Compound, Space group, Theory, Remark, Result
Tl3WO3F3, Cm, r2SCAN+rVV10, -, net magnetic moment per formula unit 0.00 μB
LiPO2F2, P-421m, rev-vdW-DF2, -, magnetic moment 0.00 μB/formula unit
LiSr7Bi3Te3, R3, r2SCAN+rVV10, -, net magnetic moment 0.00 μB per formula unit
Ga2Cr3O12, R-3, DFT (r2SCAN), -, magnetic moment 0.00 μB per formula unit
Cu15AuAl16Se24S8, P1, B3LYP, -, magnetic moment 0.00 μB per formula unit
KNH2, P21/m, DFT (r2SCAN), -, net magnetic moment per formula unit 0.00 μB
copper aluminum antimonide Cu3Al20Sb21, P1, DFT (r2SCAN), -, net magnetic moment 0.00 μB per formula unit
magnesium zinc selenide MgZn3Se4, I-42m, hybrid DFT (HSE06), -, net moment 0.00 μB per formula unit
Fe(OH)2, P-3m1, r2SCAN+U+rVV10, -, net moment per formula unit 0.00 μB
zirconium tin oxide Zr2SnO6, Pbcn, r2SCAN+rVV10, -, total magnetic moment 0.00 μB per formula unit
potassium copper tantalum sulfide K2CuTaS4, Fddd, DFT (r2SCAN), -, total spin moment 0.00 μB/formula unit
Be2(BO3)F, R32, DFT (PBE), -, net moment per formula unit 0.00 μB
cubic Laves phase GdRh2, -, B3LYP, -, net moment 6.98 μB per formula unit
LiMg6InO8, Fm-3m, r2SCANh, -, net magnetic moment 0.00 μB per formula unit
lithium beryllium hydride Li2BeH4, F-43m, DFT (r2SCAN), -, net magnetic moment per formula unit 0.00 μB
La4Mg, I4/m, DFT (r2SCAN), -, net magnetic moment 0.00 μB per formula unit
potassium thorium selenide KTh2Se6, Immm, r2SCAN+rVV10, -, total spin moment 0.00 μB per formula unit
Fe3Cu3Sb2As, P-6, optB88-vdW, not the ground state, total spin moment 7.73 μB per formula unit
SiSeS, Ima2, r2SCAN+rVV10, -, magnetic moment 0.00 μB/formula unit
Fe5Co intermetallic, Cmmm, DFT (r2SCAN), -, magnetic moment 15.03 μB per formula unit
Be2TeSe, I-42d, hybrid DFT (HSE06), -, total spin moment 0.00 μB per formula unit
ThPb intermetallic, P213, DFT (PBE), -, magnetic moment per formula unit 0.00 μB
hafnium tin oxide HfSnO3, R3m, r2SCAN+rVV10, -, magnetic moment 0.00 μB/formula unit
La3NiWO6S3, P63/m, DFT (r2SCAN), -, total spin moment 1.00 μB/formula unit